Simulation summary

Calculations on TaCo4Cu (space group No. 216) (+4.5% equibiaxial strain in (001)) with BEEF-vdW yield a net magnetization of 0.60 Bohr magnetons per atom. With DFT-r2SCAN, we obtain for Ni2Pd4Zn (space group No. 12) a net magnetization of 0.33 Bohr magnetons per atom. With r2SCAN+U+rVV10, we obtain for Li5CrI8 (space group No. 65) a net magnetization of 0.21 Bohr magnetons per atom. Calculations on CuFe2O2(PO4)2 (space group P21/c) with r2SCAN+U yield a net magnetization of 0.00 Bohr magnetons per atom. With DFT-r2SCAN, we obtain for ZrNbNi2Ge4 (space group No. 99) a net magnetization of 0.17 Bohr magnetons per atom. Calculations on a Rb2VCl3F(100) slab (space group No. 71) (10.5 Å thick film) with DFT-r2SCAN (remark: not the ground state) yield a net magnetization of 0.43 Bohr magnetons per atom. Calculations on PdCrSe3 (space group P21/c) with r2SCAN+rVV10 yield a net magnetization of 0.53 Bohr magnetons per atom. With r2SCAN+rVV10, we obtain for Cu2Sb-type manganese aluminum germanide (space group No. 129) (+2% equibiaxial strain in (110)) a net magnetization of 0.81 Bohr magnetons per atom. When unstrained MnAlGe (Cu2Sb type, P4/nmm) is measured, the saturation moment per atom is 0.567 μB. With r2SCAN+U, we obtain for Co8(AsPO7)(P2O7)3 (space group No. 1) (remark: the magnetic order is undecided) a net magnetization of 0.00 Bohr magnetons per atom. Calculations on HgIrF6 (space group No. 148) with DFT-HSE06 yield a net magnetization of 0.12 Bohr magnetons per atom. With DFT-PBEsol, we obtain for NbTaCo (space group No. 74) (using the NbTaV cell parameters) a net magnetization of 0.12 Bohr magnetons per atom. Calculations on Cd3HgMn2Te6 (space group P3m1) with SCAN+rVV10 (remark: not the ground state) yield a net magnetization of 0.83 Bohr magnetons per atom. Calculations on HoTlSe2 (space group No. 166) with DFT-r2SCAN yield a net magnetization of 1.00 Bohr magnetons per atom. Calculations on Ca2CrAsO6 (space group P21/m) with r2SCAN+U yield a net magnetization of 0.00 Bohr magnetons per atom. With DFT-r2SCAN, we obtain for a vanadium(IV) oxide(110) slab (space group No. 63) (14.0 Å thick film) a net magnetization of 0.33 Bohr magnetons per atom. Calculations on Y2FeAl3 (space group R-3m) with DFT-r2SCAN yield a net magnetization of 0.43 Bohr magnetons per atom.